DFT results

Compound	Symmetry	Method	Remark	Result
UCo2Ge2	P4/mmm, no. 123	DFT-PBEsol	-	unit cell volume 151.4 Å³; number of formula units Z 2; volume per atom 15.14 Å³
ScSb3Se2Te4	R3m, no. 160	rVV10	-	volume of the conventional unit cell (hexagonal axes) 935.1 Å³; number of atoms in the cell 30
Ba3LuYS6	R-3c, no. 167	r²SCAN+rVV10	-	cell volume (hexagonal axes, 66 atoms) 1781 Å³
AlBNP	P3m1	DFT-PBEsol	-	volume of the unit cell (Z = 1) 45.73 Å³; volume per atom 11.43 Å³
AgGaSe2	P4_2/m, no. 84	DFT-PBEsol	-	cell volume 236.3 Å³; number of atoms in the cell 8
L10 VPt	-	DFT-PBEsol	-	volume of the conventional unit cell 27.54 Å³; number of formula units Z 1
SmBiW2O9	Pnma, no. 62	PBE+D3	-	cell volume V (Z = 4) 742.6 Å³; volume per atom 14.28 Å³
cubic perovskite SrSiO3	-	r²SCAN0	-	cell volume 48.13 Å³; number of atoms in the cell 5
Tl2Hg3Te4	C2/c	RPBE	it relaxed far from the starting structure	volume of the conventional unit cell 1918 Å³; number of formula units Z 4
ZrNbN	P4/mmm, no. 123	DFT-r2SCAN	-	cell volume V (Z = 5) 212.6 Å³; volume per atom 14.17 Å³
monoclinic Ga2Se3	-	DFT-r2SCAN	-	unit cell volume (Z = 4) 504.8 Å³
MgPdCuGa	F-43m	DFT-r2SCAN	-	cell volume V (16 atoms) 230.6 Å³
KPbAs	P4_2/mmc, no. 131	DFT-r2SCAN	-	unit cell volume (Z = 2) 213.9 Å³
PdO	P6_3mc, no. 186	DFT-PBE	-	volume of the conventional unit cell 51.06 Å³; number of atoms in the cell 4
Ta63NbN64	Fm-3m, no. 225	DFT-PBEsol	-	unit cell volume (512 atoms) 5376 Å³
KCu2NbS4	Ama2, no. 40	DFT-r2SCAN	-	volume of the conventional unit cell 754.9 Å³; number of atoms in the cell 32
B3GaN4	P3m1, no. 156	DFT-r2SCAN	-	volume of the unit cell 57.42 Å³; number of formula units Z 1; volume per atom 7.178 Å³
Tc2OsC	P3m1, no. 156	DFT-r2SCAN	-	unit cell volume (Z = 3) 143.4 Å³
MnAu2Ga	Fm-3m, no. 225	MACE-MPA-0 (machine-learned potential)	-	volume of the conventional unit cell 268.1 Å³; number of atoms in the cell 16
GdCuInO4	I4mm, no. 107	DFT-PBEsol	-	cell volume 168.3 Å³; number of formula units Z 2
ZnGeO3	Cmcm, no. 63	rigid-ion Morse (force field)	-	volume of the conventional unit cell (Z = 4) 186.1 Å³
rock-salt NaBr	Fm-3m	PET-OMat (a learned potential that was trained on PBE), at its own relaxed structure and not DFT's	-	cell volume 219.5 Å³; number of atoms in the cell 8
BaMgMo2O8	P-3m1, no. 164	DFT-HSE06	-	volume of the unit cell 202.8 Å³; number of atoms in the cell 12
Y6RuO12	R-3	DFT-PBEsol	-	volume of the conventional unit cell (hexagonal axes) 750.5 Å³; number of formula units Z 3; volume per atom 13.17 Å³